Computed values

KNa6Au4 (#187)
functional: r²SCAN
ρ × λ (worst axis): 26.3 ×10⁻¹⁶ Ω m²

HfOSe (P4/nmm), -0.75% biaxial strain in the (110) plane
functional: MACE-MPA-0 (machine-learned potential)
mean atomic volume: 14.5 Å^3/atom

Sr2ZnInO5 (Cmc21)
functional: r²SCAN
VB effective density of states at 300 K: 7.9e+19 per cm³
spacing between the uppermost valence band and the next one of like spin: 0.00 eV
ΔE to VB top of opposite spin: 0.17 eV

HgBe2Te3 (#119), H at an interstitial site (H(i))
functional: r2SCAN+rVV10, against HSE06's band edges
donor ionization energy ΔED from the conduction band edge: 1.44 eV
defect acceptor level above the valence band edge: 0.49 eV
deepest defect transition level, from the nearer of the VBM and CBM: 0.49 eV
formation energy of interstitial H⁺ with the Fermi level at the valence band maximum: 1.38 eV

MgScZn3 (#11), neutral native Sc interstitial (Sc(i)), 40-atom cell
functional: HSE12
density of electronic states g(E) within roughly 0.4 eV on either side of the Fermi level: 0.341 states/eV per atom

K2Na4Co2O5 (P42/mnm)
functional: r2SCAN+U shifted to the HSE06 gap
ordinary-ray index of refraction at a wavelength of 589 nm: 1.82
real part of the refractive index for E ∥ c at 589 nm: 1.83

Ni3Pd2Pt6 (#2)
functional: r²SCAN
net magnetization: 0.43 T
spin polarization of the density of states at the Fermi level: -55 %

In3Ag2Co2Sb3 (#156), at 8 GPa
functional: HSE
density of electronic states g(E) within roughly 0.2 eV on either side of the Fermi level: 0.323 states/eV per atom